Calculated properties

At the r2SCAN level, FeLi2O8Pd3 in R-3m, No. 166 shows an energy width of the spin-wave spectrum of 20 meV.